Simulation summary

Task: estimate the DFT (r2SCAN) result for Ag$_{3}$Au$_{4}$Ga$_{4}$ (space group P-1, no. 2).
Answer: (ρλ)_max (worst transport axis) 16.4 ×10⁻¹⁶ Ω m²

Q: What does DFT (r2SCAN) give for Sc$_{2}$Te (space group Immm, no. 71)?
A: The (ρλ)_max (worst transport axis) is 52.2 ×10⁻¹⁶ Ω m².

Task: estimate the DFT (r2SCAN) result for MoRh$_{2}$B$_{4}$ (space group Immm, no. 71).
Answer: (ρλ)_max (worst transport axis) 23.2 ×10⁻¹⁶ Ω m²

Task: estimate the DFT (r2SCAN) result for YAlSi (space group Cmcm, no. 63).
Answer: (ρλ)_max (worst transport axis) 34.0 ×10⁻¹⁶ Ω m²

Task: estimate the DFT (r2SCAN) result for La$_{4}$Ag$_{2}$N (space group P2$_{1}$/m, no. 11).
Answer: (ρλ)_max (worst transport axis) 63.4 ×10⁻¹⁶ Ω m² and degree of transport spin polarisation -21 %

Task: estimate the DFT (r2SCAN) result for Ni2ZnP2 (space group C2/m).
Answer: (ρλ)_max (worst transport axis) 15.6 ×10⁻¹⁶ Ω m²

Task: estimate the DFT (r2SCAN) result for Ba4PdAg3 (space group Pmm2).
Answer: (ρλ)_max (worst transport axis) 43.2 ×10⁻¹⁶ Ω m²

Task: estimate the DFT (r2SCAN) result for YRh$_{4}$CuGa$_{2}$ (space group P4/mmm, no. 123).
Answer: (ρλ)_max (worst transport axis) 20.6 ×10⁻¹⁶ Ω m²

Task: estimate the DFT (r2SCAN) result for YRh$_{3}$Si$_{2}$ (space group P6/mmm, no. 191).
Answer: (ρλ)_max (worst transport axis) 38.6 ×10⁻¹⁶ Ω m²

Q: What does DFT (r2SCAN) give for Sr2Rh3Pt (space group R-3m)?
A: The (ρλ)_max (worst transport axis) is 13.4 ×10⁻¹⁶ Ω m² and the degree of transport spin polarisation is 7 %.

Task: estimate the DFT (r2SCAN) result for CaCo2CP (space group Cmcm).
Answer: (ρλ)_max (worst transport axis) 27.3 ×10⁻¹⁶ Ω m²

Q: What does DFT (r2SCAN) give for Ca3Pd3Cu2 (space group Cmcm)?
A: The (ρλ)_max (worst transport axis) is 23.3 ×10⁻¹⁶ Ω m².